With HSE06, we obtain for AgPa₃N₄S₂ [P3̄m1] a cell volume V of 163.0 Å³ and a number of formula units Z of 1.